* alpha-Zr (space group P63/mmc), +3% shear strain between [11-20] and [0001]: GGA-PBEsol electron-phonon coupling parameter 0.694, mean free path of electrons at room temperature 3.040 nm [measured: unstrained Zr (hcp, P63/mmc): electron–phonon coupling constant = 0.41]
* WNb (space group P21/m): r²SCAN electron-phonon coupling parameter 0.314, mean free path of electrons at room temperature 12.64 nm
* Pd2ScY (space group Fm-3m): GGA-PBEsol (remark: doubtful: two programs disagree under PBEsol) electron-phonon coupling parameter 0.401
* Al6CuRu (space group Cmmm): r²SCAN electron-phonon coupling parameter 0.492, mean free path of electrons at room temperature 8.645 nm
* beta-LiAl (space group Fd-3m), +0.75% biaxial strain in the (110) plane: GGA-PBEsol electron-phonon coupling parameter 0.286, mean free path of electrons at room temperature 11.46 nm